Ba1 S3 Ta1 (space group #194) by DFT-HSE06 => calculated bandgap energy 0.0 eV
Nb6 Pd1 Ta1 (space group #139) by DFT-r2SCAN => DOS(E$_F$) (with SOC) 0.74 per eV per atom
amorphous Zr47Y28La18Hf7 oxide by r2SCAN+rVV10 (remark: a learned potential made the glass) => density (d) 5.798 g/cm^3, E 119.674 GPa, average cation CN 6.387, average distance between bonded atoms 2.241 angstrom, energy of formation ΔE$_f$ -3.753 eV per atom
As1 Rb1 Te2 (space group #1) by r2SCAN+rVV10 => heat of formation -0.5 eV per atom
cubic HfPdSn(110) with a trigonal TiSe$_2$(0001) overlayer by r2SCAN+rVV10 with HSE06 band edges (remark: this method failed a lab check: a barrier's change between two metals on one substrate) => n-SBH 0.124 eV, p-SBH 0.456 eV
Pb4 S1 Se2 Te1 (space group #123), +1% biaxial strain in (001), no Poisson relaxation by DFT-r2SCAN => lowest Γ-point phonon frequency excluding acoustic modes (imaginary reported as negative) -79.96 cm-1
F7 Np1 Rb2 (space group #15) by r2SCAN+U => magnetic moment per atom 0.2 μ_B/atom
Al2 Cu1 Ir2 Ni1 Ti2 (space group #115) by DFT-r2SCAN => average DOS within approximately ±0.4 eV of the Fermi level 0.668 states/eV per atom
I41md NbAs(101) on I-4 ZnAl2Te4(100) by r2SCAN+rVV10 (remark: this method failed a lab check: work of separation) => work of separation 1.25 J m-2
Al1 Co1 Ni2 (space group #123), cell parameters taken from CoNi$_2$Ga by AM05 => magnetic moment per atom 0.4 μ_B/atom
Ba1 O8 S2 Sr1 (space group #148), at p = 15 GPa by PBEsol0+SOC => calculated minimum direct band gap 9.572 eV
Ag2 Cl6 K1 Mn1 (space group #1) by r2SCAN+U+rVV10 => magnetization 0.19 T, spin polarization ratio at the Fermi level 65 %
Cd2 H2 O6 S1 (space group #15), O$_\text{i}$ by DD-RSH-CAM => (+/2+) double donor level above the valence band 1.26 eV, (+/2+) double donor level below the conduction band 5.65 eV, (0/+) donor level above the valence band 2.77 eV, (0/+) donor level below the conduction band 4.15 eV, (2-/0) transition level above the valence band 5.23 eV, (2-/0) transition level below the conduction band 1.68 eV
Br6 Ca1 Cs2 Sr1(001) surface (space group #14) by DFT-r2SCAN => surface energy σ 0.2 J m-2
Ba8V7O22 (space group R-3m), Ti substituting for V (site 4 of 4), 1 in 7 by DFT-PBEsol => average DOS within approximately ±0.4 eV of the Fermi level 0.220 states/eV per atom, spin polarization ratio near the Fermi energy 50.52 %, total spin moment per cell 4 μ_B, largest local spin magnetic moment μ$_{spin}$ 1.235 μ_B
Br4 La1 Na1 (space group #13) by r2SCAN+rVV10 => effective electron mass at 10° to the ab-plane normal 42 m0